- non-crystalline Ge–Te–Se (40 at.% Ge, 36 at.% Te and 24 at.% Se): r²SCAN+rVV10 (remark: a learned potential made the glass) harmonic heat capacity (100 K) 0.199 J/(g K), harmonic heat capacity (150 K) 0.230 J/(g K), harmonic heat capacity (200 K) 0.244 J/(g K), harmonic heat capacity (250 K) 0.251 J/(g K), harmonic heat capacity (300 K) 0.255 J/(g K), harmonic heat capacity (400 K) 0.260 J/(g K)
- non-crystalline Zr$_{0.6}$Si$_{0.27}$Sr$_{0.13}$O$_{x}$: r²SCAN+rVV10 (remark: a learned potential made the glass) harmonic heat capacity (500 K) 0.600 J/(g K), harmonic heat capacity (600 K) 0.624 J/(g K)
- amorphous Ge31Sb16As11Se42: r²SCAN+rVV10 (remark: a learned potential made the glass) harmonic heat capacity (500 K) 0.294 J/(g K), harmonic heat capacity (600 K) 0.295 J/(g K)
- non-crystalline Si$_{0.63}$Al$_{0.17}$Ca$_{0.1}$Ge$_{0.1}$O$_{x}$: r²SCAN+rVV10 (remark: a learned potential made the glass) harmonic heat capacity (100 K) 0.263 J/(g K), harmonic heat capacity (150 K) 0.405 J/(g K), harmonic heat capacity (200 K) 0.523 J/(g K), harmonic heat capacity (250 K) 0.621 J/(g K), harmonic heat capacity (300 K) 0.701 J/(g K), harmonic heat capacity (400 K) 0.822 J/(g K)
- non-crystalline Al$_{0.68}$Ti$_{0.2}$Si$_{0.12}$O$_{x}$: r²SCAN+rVV10 (remark: a learned potential made the glass) harmonic heat capacity (500 K) 0.955 J/(g K), harmonic heat capacity (600 K) 1.01 J/(g K)
- amorphous La62Hf38 oxide: r²SCAN+rVV10 (remark: a learned potential made the glass) harmonic heat capacity (100 K) 0.148 J/(g K), harmonic heat capacity (150 K) 0.210 J/(g K), harmonic heat capacity (200 K) 0.253 J/(g K), harmonic heat capacity (250 K) 0.283 J/(g K), harmonic heat capacity (300 K) 0.304 J/(g K), harmonic heat capacity (400 K) 0.329 J/(g K)
- non-crystalline Zn$_{0.57}$Si$_{0.22}$Sn$_{0.21}$O$_{x}$: r²SCAN+rVV10 (remark: a learned potential made the glass) harmonic heat capacity (100 K) 0.216 J/(g K), harmonic heat capacity (150 K) 0.312 J/(g K), harmonic heat capacity (200 K) 0.387 J/(g K), harmonic heat capacity (250 K) 0.444 J/(g K), harmonic heat capacity (300 K) 0.487 J/(g K), harmonic heat capacity (400 K) 0.545 J/(g K)
- non-crystalline Si$_{0.53}$B$_{0.36}$Zr$_{0.11}$O$_{x}$: r²SCAN+rVV10 (remark: a learned potential made the glass; the cells have voids) harmonic heat capacity (500 K) 0.928 J/(g K), harmonic heat capacity (600 K) 0.994 J/(g K)
- non-crystalline Al$_{0.61}$Zr$_{0.25}$Ti$_{0.14}$O$_{x}$: r²SCAN+rVV10 (remark: a learned potential made the glass) harmonic heat capacity (100 K) 0.200 J/(g K), harmonic heat capacity (150 K) 0.341 J/(g K), harmonic heat capacity (200 K) 0.461 J/(g K), harmonic heat capacity (250 K) 0.557 J/(g K), harmonic heat capacity (300 K) 0.630 J/(g K), harmonic heat capacity (400 K) 0.729 J/(g K)
- amorphous iron-cobalt-boron (40 at.% Fe, 30 at.% Co and 30 at.% B): r²SCAN (remark: a learned potential made the glass) harmonic heat capacity (100 K) 0.223 J/(g K), harmonic heat capacity (150 K) 0.330 J/(g K), harmonic heat capacity (200 K) 0.400 J/(g K), harmonic heat capacity (250 K) 0.446 J/(g K), harmonic heat capacity (300 K) 0.478 J/(g K), harmonic heat capacity (400 K) 0.515 J/(g K)
- amorphous ZrSiO4: r²SCAN+rVV10 (remark: a learned potential made the glass) harmonic heat capacity (100 K) 0.208 J/(g K), harmonic heat capacity (150 K) 0.324 J/(g K), harmonic heat capacity (200 K) 0.417 J/(g K), harmonic heat capacity (250 K) 0.491 J/(g K), harmonic heat capacity (300 K) 0.549 J/(g K), harmonic heat capacity (400 K) 0.631 J/(g K)
- non-crystalline Al-B-Si-O-N (cation ratio Al:B:Si = 47:34:19, N/(N+O) = 0.05): r²SCAN+rVV10 (remark: a learned potential made the glass) harmonic heat capacity (100 K) 0.259 J/(g K), harmonic heat capacity (150 K) 0.426 J/(g K), harmonic heat capacity (200 K) 0.573 J/(g K), harmonic heat capacity (250 K) 0.698 J/(g K), harmonic heat capacity (300 K) 0.802 J/(g K), harmonic heat capacity (400 K) 0.959 J/(g K)
- non-crystalline Si-Ba-O-N (cation ratio Si:Ba = 93:7, N/(N+O) = 0.77): r²SCAN+rVV10 (remark: a learned potential made the glass) harmonic heat capacity (100 K) 0.173 J/(g K), harmonic heat capacity (150 K) 0.302 J/(g K), harmonic heat capacity (200 K) 0.420 J/(g K), harmonic heat capacity (250 K) 0.523 J/(g K), harmonic heat capacity (300 K) 0.610 J/(g K), harmonic heat capacity (400 K) 0.742 J/(g K)
- amorphous copper-hafnium (90 at.% Cu and 10 at.% Hf): r²SCAN (remark: a learned potential made the glass; some cells are partly ordered) harmonic heat capacity (100 K) 0.218 J/(g K), harmonic heat capacity (150 K) 0.271 J/(g K), harmonic heat capacity (200 K) 0.295 J/(g K), harmonic heat capacity (250 K) 0.307 J/(g K), harmonic heat capacity (300 K) 0.315 J/(g K), harmonic heat capacity (400 K) 0.322 J/(g K)
- amorphous Zr54Ta27Hf19 oxide: r²SCAN+rVV10 (remark: a learned potential made the glass) harmonic heat capacity (100 K) 0.141 J/(g K), harmonic heat capacity (150 K) 0.217 J/(g K), harmonic heat capacity (200 K) 0.277 J/(g K), harmonic heat capacity (250 K) 0.321 J/(g K), harmonic heat capacity (300 K) 0.354 J/(g K), harmonic heat capacity (400 K) 0.395 J/(g K)
- a-Co–Fe–Ta–Ni (42 at.% Co, 27 at.% Fe, 18 at.% Ta and 13 at.% Ni): r²SCAN (remark: a learned potential made the glass) harmonic heat capacity (100 K) 0.182 J/(g K), harmonic heat capacity (150 K) 0.239 J/(g K), harmonic heat capacity (200 K) 0.266 J/(g K), harmonic heat capacity (250 K) 0.281 J/(g K), harmonic heat capacity (300 K) 0.290 J/(g K), harmonic heat capacity (400 K) 0.299 J/(g K)
- non-crystalline silicon-carbon-nitrogen (46 at.% Si, 20 at.% C and 34 at.% N, mass density 2.993 g cm⁻³): r²SCAN+rVV10 (remark: a learned potential made the glass) harmonic heat capacity (500 K) 0.977 J/(g K), harmonic heat capacity (600 K) 1.04 J/(g K)
- amorphous Hf41Ta37Ge22 oxide: r²SCAN+rVV10 (remark: a learned potential made the glass) harmonic heat capacity (100 K) 0.132 J/(g K), harmonic heat capacity (150 K) 0.194 J/(g K), harmonic heat capacity (200 K) 0.242 J/(g K), harmonic heat capacity (250 K) 0.279 J/(g K), harmonic heat capacity (300 K) 0.306 J/(g K), harmonic heat capacity (400 K) 0.343 J/(g K)
- non-crystalline Si$_{0.5}$Ca$_{0.29}$B$_{0.21}$O$_{x}$: r²SCAN+rVV10 (remark: a learned potential made the glass) harmonic heat capacity (500 K) 0.965 J/(g K), harmonic heat capacity (600 K) 1.02 J/(g K)
- non-crystalline In–As–Se (9 at.% In, 40 at.% As and 51 at.% Se): r²SCAN+rVV10 (remark: a learned potential made the glass) harmonic heat capacity (500 K) 0.304 J/(g K), harmonic heat capacity (600 K) 0.306 J/(g K)
- amorphous As30Ge24Te26Se20: r²SCAN+rVV10 (remark: a learned potential made the glass) harmonic heat capacity (100 K) 0.200 J/(g K), harmonic heat capacity (150 K) 0.236 J/(g K), harmonic heat capacity (200 K) 0.254 J/(g K), harmonic heat capacity (250 K) 0.263 J/(g K), harmonic heat capacity (300 K) 0.268 J/(g K), harmonic heat capacity (400 K) 0.273 J/(g K)
- non-crystalline Hf-Si-Al-O-N (cation ratio Hf:Si:Al = 54:25:21, N/(N+O) = 0.3): r²SCAN+rVV10 (remark: a learned potential made the glass) harmonic heat capacity (100 K) 0.127 J/(g K), harmonic heat capacity (150 K) 0.196 J/(g K), harmonic heat capacity (200 K) 0.254 J/(g K), harmonic heat capacity (250 K) 0.300 J/(g K), harmonic heat capacity (300 K) 0.336 J/(g K), harmonic heat capacity (400 K) 0.386 J/(g K)
- non-crystalline boron-carbon (60 at.% B and 40 at.% C, mass density 1.830 g cm⁻³): r²SCAN+rVV10 (remark: a learned potential made the glass) harmonic heat capacity (500 K) 1.58 J/(g K), harmonic heat capacity (600 K) 1.73 J/(g K)
- amorphous Si48Y36Al16 oxide: r²SCAN+rVV10 (remark: a learned potential made the glass) harmonic heat capacity (100 K) 0.221 J/(g K), harmonic heat capacity (150 K) 0.344 J/(g K), harmonic heat capacity (200 K) 0.443 J/(g K), harmonic heat capacity (250 K) 0.522 J/(g K), harmonic heat capacity (300 K) 0.585 J/(g K), harmonic heat capacity (400 K) 0.675 J/(g K)
- non-crystalline Si$_{0.59}$Na$_{0.33}$B$_{0.08}$O$_{x}$: r²SCAN+rVV10 (remark: a learned potential made the glass) harmonic heat capacity (100 K) 0.342 J/(g K), harmonic heat capacity (150 K) 0.502 J/(g K), harmonic heat capacity (200 K) 0.627 J/(g K), harmonic heat capacity (250 K) 0.729 J/(g K), harmonic heat capacity (300 K) 0.813 J/(g K), harmonic heat capacity (400 K) 0.939 J/(g K)
- non-crystalline Hf-Al-La-O-N (cation ratio Hf:Al:La = 50:25:25, N/(N+O) = 0.11): r²SCAN+rVV10 (remark: a learned potential made the glass) harmonic heat capacity (100 K) 0.136 J/(g K), harmonic heat capacity (150 K) 0.200 J/(g K), harmonic heat capacity (200 K) 0.251 J/(g K), harmonic heat capacity (250 K) 0.290 J/(g K), harmonic heat capacity (300 K) 0.318 J/(g K), harmonic heat capacity (400 K) 0.355 J/(g K)
- non-crystalline indium gallium aluminum oxide (Ga/(In+Ga+Al) = 0.21, Al/(In+Ga+Al) = 0.1): r²SCAN+rVV10 (remark: a learned potential made the glass) harmonic heat capacity (500 K) 0.465 J/(g K), harmonic heat capacity (600 K) 0.479 J/(g K)
- non-crystalline Hf$_{0.5}$Mg$_{0.28}$Zr$_{0.22}$O$_{x}$: r²SCAN+rVV10 (remark: a learned potential made the glass) harmonic heat capacity (100 K) 0.139 J/(g K), harmonic heat capacity (150 K) 0.216 J/(g K), harmonic heat capacity (200 K) 0.278 J/(g K), harmonic heat capacity (250 K) 0.323 J/(g K), harmonic heat capacity (300 K) 0.357 J/(g K), harmonic heat capacity (400 K) 0.398 J/(g K)
- non-crystalline AlLuSiO$_{x}$ (Al:Lu:Si = 83:12:5): r²SCAN+rVV10 (remark: a learned potential made the glass) harmonic heat capacity (500 K) 0.761 J/(g K), harmonic heat capacity (600 K) 0.800 J/(g K)
- a-Co–Fe–Ta–B (65 at.% Co, 15 at.% Fe, 7 at.% Ta and 13 at.% B): r²SCAN (remark: a learned potential made the glass) harmonic heat capacity (100 K) 0.203 J/(g K), harmonic heat capacity (150 K) 0.279 J/(g K), harmonic heat capacity (200 K) 0.322 J/(g K), harmonic heat capacity (250 K) 0.347 J/(g K), harmonic heat capacity (300 K) 0.364 J/(g K), harmonic heat capacity (400 K) 0.382 J/(g K)
- non-crystalline La$_{0.4}$Al$_{0.38}$Ge$_{0.22}$O$_{x}$: r²SCAN+rVV10 (remark: a learned potential made the glass) harmonic heat capacity (100 K) 0.192 J/(g K), harmonic heat capacity (150 K) 0.282 J/(g K), harmonic heat capacity (200 K) 0.351 J/(g K), harmonic heat capacity (250 K) 0.405 J/(g K), harmonic heat capacity (300 K) 0.445 J/(g K), harmonic heat capacity (400 K) 0.500 J/(g K)